DFT results

orthorhombic ordered Sn₀.₅Ge₀.₅S [Pmc2₁], free holes by r2SCAN + SOC (remark: The undoped crystal's own electrons and holes change the coefficient by 10 μV/K or more up to 10¹⁸ per cm³ at 900 K, and the second set's often at heavier doping and lower temperature too. Those values hang on the gap, and on giving electrons and holes the same relaxation time. r2SCAN usually makes a gap too narrow. HSE06 gives these bands a gap of 1.28 eV) => Seebeck coefficient at 900 K and a carrier concentration of 1e+18 cm⁻³ 626 μV K⁻¹, Seebeck coefficient at 900 K and a carrier concentration of 1e+19 cm⁻³ 477 μV K⁻¹, Seebeck coefficient at 900 K and a carrier concentration of 1e+20 cm⁻³ 292 μV K⁻¹, Seebeck coefficient at 900 K and a carrier concentration of 1e+21 cm⁻³ 148 μV K⁻¹